Simulation summary

r2SCAN+rVV10 gives orthorhombic GeSe a second-order elastic constant C44 of 39.5 GPa, a second-order elastic constant C55 of 17.2 GPa and a second-order elastic constant C66 of 16.6 GPa.

r2SCAN+U gives Sr2V3O9 (space group P21/c) a second-order elastic constant C44 of 23.1 GPa, a second-order elastic constant C55 of 46.0 GPa, a second-order elastic constant C66 of 39.5 GPa, a second-order elastic constant C15 of 35.0 GPa, a second-order elastic constant C25 of -4.7 GPa and a second-order elastic constant C35 of 8.5 GPa.

r2SCAN predicts that CrMn4Ga (space group C2/m) has a second-order elastic constant C11 of 147 GPa, a second-order elastic constant C12 of 66.3 GPa, a second-order elastic constant C13 of 44.0 GPa, a second-order elastic constant C22 of 122 GPa, a second-order elastic constant C23 of 68.3 GPa and a second-order elastic constant C33 of 149 GPa.

r2SCAN predicts that Rb2K2RuO4 (space group C2/m) has a second-order elastic constant C44 of 15.2 GPa, a second-order elastic constant C55 of 19.3 GPa, a second-order elastic constant C66 of 2.0 GPa, a second-order elastic constant C15 of 11.5 GPa, a second-order elastic constant C25 of 4.6 GPa and a second-order elastic constant C35 of 12.8 GPa.